crystal; space group; method; fraction of electron scattering due to polar phonons in the pure crystal at 900 K [%]; AMSET n-type PF_best/PF_worst at 900 K and the optimal doping for the best axis; AMSET power factor at 900 K and optimal electron doping along the most favourable axis [μW/(cm K²)]; AMSET n-type conductivity at 900 K for n = 10¹⁹ cm⁻³ [S/cm]; electron mobility at n = 10¹⁹ cm⁻³ and 900 K (AMSET) [cm²/Vs]
Ga8O5(BO4)(BO3)3; #8; AMSET without the carriers' screening of phonons (r²SCAN's bands fitted to HSE06's, with spin-orbit coupling); 98; 1.2; 2.2; 11; 7